Simulation summary

r2SCAN predicts that triclinic K2U3O8(TeO3)2 in P-1 has an elastic stiffness C45 of 2.9 GPa, an elastic stiffness C46 of 7.4 GPa and an elastic stiffness C56 of 3.4 GPa.
r2SCAN gives rhombohedral Sr4MgZn2 in R-3m an elastic stiffness C11 of 30.7 GPa, an elastic stiffness C12 of 18.5 GPa, an elastic stiffness C13 of 11.3 GPa, an elastic stiffness C33 of 34.2 GPa, an elastic stiffness C44 of 13.8 GPa and an elastic stiffness C14 of 0.6 GPa.
r2SCAN gives Sc5Si4 in Pnma an elastic stiffness C44 of 72.2 GPa, an elastic stiffness C55 of 58.3 GPa and an elastic stiffness C66 of 42.9 GPa.
r2SCAN predicts that tetragonal Ti5Al11 in P4mm has an elastic stiffness C11 of 217 GPa, an elastic stiffness C12 of 74.4 GPa, an elastic stiffness C13 of 60.7 GPa, an elastic stiffness C33 of 224 GPa, an elastic stiffness C44 of 99.7 GPa and an elastic stiffness C66 of 104 GPa.
r2SCAN predicts that monoclinic Ca3AgZn in P21/m has an elastic stiffness C46 of 1.4 GPa.
r2SCAN predicts that orthorhombic BaVO2(SeO3)F in Pbca has an elastic stiffness C44 of 27.1 GPa, an elastic stiffness C55 of 27.8 GPa and an elastic stiffness C66 of 23.7 GPa.
r2SCAN predicts that monoclinic V6SiC3 in P21/m has an elastic stiffness C11 of 421 GPa, an elastic stiffness C12 of 164 GPa, an elastic stiffness C13 of 151 GPa, an elastic stiffness C22 of 391 GPa, an elastic stiffness C23 of 169 GPa and an elastic stiffness C33 of 420 GPa.
r2SCAN predicts that orthorhombic Sr2ScGaO5 in Cmc21 has an elastic stiffness C11 of 240 GPa, an elastic stiffness C12 of 58.5 GPa, an elastic stiffness C13 of 38.4 GPa, an elastic stiffness C22 of 120 GPa, an elastic stiffness C23 of 78.3 GPa and an elastic stiffness C33 of 99.7 GPa.
r2SCAN gives Cu2GaAlS4 in I-4 an elastic stiffness C11 of 118 GPa, an elastic stiffness C12 of 69.3 GPa, an elastic stiffness C13 of 72.0 GPa, an elastic stiffness C33 of 121 GPa, an elastic stiffness C44 of 53.5 GPa and an elastic stiffness C66 of 53.4 GPa.
r²SCAN+rVV10 predicts that orthorhombic ordered BaTe0.8Se0.2 in Immm has an elastic stiffness C11 of 58.5 GPa, an elastic stiffness C12 of 9.6 GPa, an elastic stiffness C13 of 33.2 GPa, an elastic stiffness C22 of 81.0 GPa, an elastic stiffness C23 of 9.5 GPa and an elastic stiffness C33 of 58.6 GPa.
r2SCAN gives rhombohedral Hf5N4 in R-3m (remark: elastically unstable) an elastic stiffness C11 of 392 GPa, an elastic stiffness C12 of 170 GPa, an elastic stiffness C13 of 152 GPa, an elastic stiffness C33 of 401 GPa, an elastic stiffness C44 of -10.9 GPa and an elastic stiffness C14 of -53.2 GPa.
r²SCAN+rVV10 predicts that delta-ZnCl2 has an elastic stiffness C11 of 32.8 GPa, an elastic stiffness C12 of 13.1 GPa, an elastic stiffness C13 of 7.2 GPa, an elastic stiffness C22 of 20.6 GPa, an elastic stiffness C23 of 7.6 GPa and an elastic stiffness C33 of 37.3 GPa.